Compound  Symmetry  Functional  Remark  Result
AlSr2BaO4F  I4/mcm  r²SCAN  -  heat capacity at constant volume (50 K) 36.9 J/(mol K); heat capacity at constant volume (100 K) 96.3 J/(mol K); heat capacity at constant volume (200 K) 157.5 J/(mol K); heat capacity at constant volume (298 K) 184.5 J/(mol K); heat capacity at constant volume (600 K) 212.4 J/(mol K); heat capacity at constant volume (1000 K) 219.6 J/(mol K)
LuCuSe2  C2/m  r²SCAN  -  lowest optical phonon frequency at Γ (imaginary shown as negative) 53.13 cm⁻¹; αV/3 (300 K) 14.63 ppm/°C; Gruneisen gamma at room temperature 1.402; CP(T = 300 K) 97.96 J/(mol K); S_298.15 158.04 J/(mol K)
Pd6HfY  P4/mmm  r²SCAN  -  energy above the convex hull 0.0 meV/atom; atomisation energy per atom 5.28 eV per atom; DOS at the Fermi level 0.20 per eV per atom; γ_bare 3.76 mJ/(mol K²); theoretical density 11.44 g cm⁻³; formation energy with SOC -0.896 eV per atom
Ba3Pd4Zn4  I-43m  r²SCAN  -  energy above the convex hull 46 meV/atom; atomisation energy per atom 3.10 eV per atom; DOS at the Fermi level 0.62 per eV per atom; γ_bare 15.9 mJ/(mol K²); theoretical density 7.10 g cm⁻³
Sn3Pd12Hf  P4/mmm  r²SCAN  -  energy above the convex hull 0.0 meV/atom; atomisation energy per atom 4.69 eV per atom; DOS at the Fermi level 0.20 per eV per atom; γ_bare 7.5 mJ/(mol K²); theoretical density 11.78 g cm⁻³; formation energy with SOC -0.598 eV per atom
Hf2Ir2Co2InGa  P-4m2  PBEsol+DMFT  -  Sommerfeld coefficient 24.496 mJ/(mol K²)
Co2YP2  I4/mmm  PBEsol+DMFT  -  Sommerfeld coefficient 29.625 mJ/(mol K²)
Al2InSc  P4/mmm  r²SCAN  -  energy above the convex hull 55 meV/atom; atomisation energy per atom 3.80 eV per atom; DOS at the Fermi level 0.33 per eV per atom; γ_bare 3.08 mJ/(mol K²); theoretical density 4.72 g cm⁻³
YbTiF6  P-1  r²SCAN+U  -  energy above the convex hull 17 meV/atom; DOS at the Fermi level 0.79 per eV per atom; γ_bare 14.80 mJ/(mol K²); theoretical density 4.24 g cm⁻³
Zn2Sr3P4  C2/m  r²SCAN  -  energy above the convex hull 2 meV/atom; atomisation energy per atom 3.45 eV per atom; DOS at the Fermi level 0.05 per eV per atom; γ_bare 1.08 mJ/(mol K²); theoretical density 4.17 g cm⁻³
Ba3Pd2In4  C2/m  r²SCAN  -  energy above the convex hull 112 meV/atom; atomisation energy per atom 3.22 eV per atom; DOS at the Fermi level 0.65 per eV per atom; γ_bare 13.68 mJ/(mol K²); theoretical density 6.50 g cm⁻³
TaHfVC3  Imm2  PBEsol+DMFT  -  Sommerfeld coefficient 6.558 mJ/(mol K²)
Ga2Ni5Ti  I4/mmm  r²SCAN  -  energy above the convex hull 35 meV/atom; atomisation energy per atom 4.61 eV per atom; DOS at the Fermi level 0.28 per eV per atom; γ_bare 5.28 mJ/(mol K²); theoretical density 8.55 g cm⁻³
V2TiC2  Immm  PBEsol+DMFT at 600 K with a fixed double counting  -  share of the density of states projected onto magnetic ions at the poorer gap edge in dynamical mean-field theory (0 if there is no gap or a wide band sets it) 0.00 %; electronic heat capacity coefficient by DMFT 5.30 mJ/(mol K²)
Au6PtPd5  Immm  r²SCAN  -  energy above the convex hull 34 meV/atom; atomisation energy per atom 3.96 eV per atom; DOS at the Fermi level 0.48 per eV per atom; γ_bare 13.7 mJ/(mol K²); theoretical density 16.33 g cm⁻³; formation energy with SOC -0.077 eV per atom
Zn4Sr3Si2  C2/m  r²SCAN  -  energy above the convex hull 25 meV/atom; atomisation energy per atom 2.69 eV per atom; DOS at the Fermi level 0.48 per eV per atom; γ_bare 10.17 mJ/(mol K²); theoretical density 4.42 g cm⁻³
AuFe4Ti5  P4/mmm  PBEsol+DMFT  -  Sommerfeld coefficient 15.34 mJ/(mol K²)
LaCuS2  P21/c  r²SCAN  -  vibrational contribution to the entropy at 50 K 16.0 J/(mol K); vibrational contribution to the entropy at 100 K 48.0 J/(mol K); vibrational contribution to the entropy at 200 K 100.4 J/(mol K); vibrational contribution to the entropy at 298 K 136.4 J/(mol K); vibrational contribution to the entropy at 600 K 204.0 J/(mol K); vibrational contribution to the entropy at 1000 K 254.4 J/(mol K)
Al3Ni2Ru  P4/mmm  GGA-PBEsol  -  lowest optical phonon frequency at Γ (imaginary shown as negative) 132.8 cm⁻¹; αV/3 (300 K) 9.879 ppm/°C; Gruneisen gamma at room temperature 1.805; CP(T = 300 K) 136.32 J/(mol K); S_298.15 149.22 J/(mol K)
amorphous Ge23Sb18Se41Te18  -  r²SCAN+rVV10  a learned potential made the glass  vibrational entropy S_vib at room temperature 5.29 k_B per atom; zero-point energy 23.2 meV/atom
Sr2CaTeO6  P21/c  r²SCAN  -  heat capacity at constant volume (50 K) 37 J/(mol K); heat capacity at constant volume (100 K) 92 J/(mol K); heat capacity at constant volume (200 K) 162 J/(mol K); heat capacity at constant volume (298 K) 197 J/(mol K); heat capacity at constant volume (600 K) 233 J/(mol K); heat capacity at constant volume (1000 K) 243 J/(mol K)
Ti2Mn3Li3O10  P-1  a learned potential, harmonic, at constant volume, without any electrons' part, on a structure that the potential relaxed and DFT didn't  -  constant-volume heat capacity CV at 298 K (MLIP, harmonic approximation) 331 J/(mol K)
V3As2O9  P4bm  r²SCAN+U+rVV10  -  vibrational contribution to the entropy at 50 K 15 J/(mol K); vibrational contribution to the entropy at 100 K 62 J/(mol K); vibrational contribution to the entropy at 200 K 164 J/(mol K); vibrational contribution to the entropy at 298 K 255 J/(mol K); vibrational contribution to the entropy at 600 K 456 J/(mol K); vibrational contribution to the entropy at 1000 K 624 J/(mol K)
langbeinite-type Rb2Cd2S3O12  -  r²SCAN  -  vibrational contribution to the entropy at 50 K 80 J/(mol K); vibrational contribution to the entropy at 100 K 192 J/(mol K); vibrational contribution to the entropy at 200 K 355 J/(mol K); vibrational contribution to the entropy at 298 K 477 J/(mol K); vibrational contribution to the entropy at 600 K 737 J/(mol K); vibrational contribution to the entropy at 1000 K 960 J/(mol K)